First-principles data

r²SCAN gives Sr₂Ga₂O₅ [Pbca, No. 61] a maximum polar LO phonon wavenumber of 743 1/cm.
HSE gives an interstitial silver atom in a-Zr₁₈.₁₈Al₁₈.₁₈O₆₃.₆₄ (remark: this method missed its lab check; a learned potential made the glass) a spread (1σ) across sites of the vertical defect level above Ev for charge +2 to +1 of 0.35 eV, a spread (1σ) across sites of the vertical defect level above Ev for charge 0 to +1 of 0.16 eV, a spread (1σ) across sites of the vertical defect level above Ev for charge 0 to -1 of 0.13 eV and a spread (1σ) across sites of the vertical defect level above Ev for charge -1 to 0 of 0.34 eV.
r²SCAN predicts that Ba2Sr2CaTi5O15 [Pm] has a formation energy relative to the convex hull of 17 meV/atom, an E_coh per atom of 6.45 eV/atom and a ρ of 5.23 g/cm^3.
r²SCAN gives bixbyite In₂O₃ ((001) plane strained biaxially by +2.4%) a low-frequency dielectric constant of 11.2.